Computed values

When KFe2VCl8 (space group P-1) is calculated with r²SCAN+U+rVV10 shifted to the HSE06 gap, the theoretical absorption edge offset above E_g is 0.01 eV, the photon energy hν at the 10 per micron onset of direct absorption is 4.54 eV, the α_direct at λ = 589 nm is 2.8 per μm and the ideal solar conversion efficiency of a 0.5 micron thick PV cell without phonon-assisted absorption is 14.1 %. We ran r²SCAN+DMFT at 600 K with no U on the anions and a fixed double counting on Fe2La2NSi2 (space group C2/m, monoclinic) and found that its DMFT-calculated visible light transmission (VLT) through a 10 nm metal layer is 28 %, its band gap in the paramagnetic state (DMFT optics) is 0.0 eV, its DMFT optical spectral weight below 0.5 eV relative to band theory is 100 %, its optical absorption coefficient α at λ = 5000 nm (DMFT) is 19.1 per μm, its R(5000 nm) from DMFT is 77 % and its DMFT solar absorptance of a flat surface is 48.8 %. When gold replacing silicon in a-SiO2 (averaged over sites) is calculated with HSE06 hybrid DFT (remark: this method missed its lab check; a learned potential made the glass; HSE06 spreads holes too much in silica), the vertical CTL (0 → -1) vs. VBM is 3.86 eV, the vertical trap depth below the conduction band edge for q = 0 → -1 is 3.64 eV, the vertical CTL (-1 → 0) vs. VBM is 1.28 eV, the vertical trap depth below the conduction band edge for q = -1 → 0 is 6.22 eV, the vertical CTL (-2 → -1) vs. VBM is 3.70 eV and the vertical trap depth below the conduction band edge for q = -2 → -1 is 3.80 eV. We ran a dielectric-dependent hybrid with spin–orbit coupling on the interface of LaGaO3 with KxAg1−xNbO3 (x = 0.5) (substrate: LaGaO3(001)) and found that its valence band offset (LaGaO3 relative to K0.5Ag0.5NbO3) is -0.650 eV, its theoretical energy gap of LaGaO3 is 5.82 eV and its theoretical energy gap of K0.5Ag0.5NbO3 is 2.54 eV. When DyHg (space group Pm-3m, cubic) is calculated with r2SCAN meta-GGA, the d_NN(Dy–Hg) is 3.19 Å. When AlGa5N2P4 (space group P3m1, trigonal) (+1.6% (11-20) biaxial strain) is calculated with r2SCAN meta-GGA, the minimum optical phonon frequency ω_min at the Γ point (imaginary modes negative) is 53.12 1/cm. We ran r2SCAN meta-GGA on Al4Ni3Rh (space group P4/mmm, tetragonal) and found that its Bader partial charge averaged over Ni sites is -1.82 e, its Bader partial charge averaged over Rh sites is -2.21 e and its Bader partial charge averaged over Al sites is 1.92 e. We ran r²SCAN with spin–orbit coupling on Br8K5Rb3 (space group R-3m, rhombohedral) and found that its valence-band spin splitting is 0.00 meV, its valence-band spin-splitting coefficient α is 0.00 eV Å, its spin-orbit-induced spin splitting in the conduction band is 0.00 meV and its spin-splitting strength α in the conduction band is 0.00 eV Å.